Simulation summary

r2SCAN + spin-orbit coupling run on NaLiV2O6 (C2/c) finished: valence spin splitting = 0.00 meV, valence spin splitting coefficient α = 0.00 eV Å, conduction spin splitting = 0.00 meV, conduction spin splitting coefficient α = 0.00 eV Å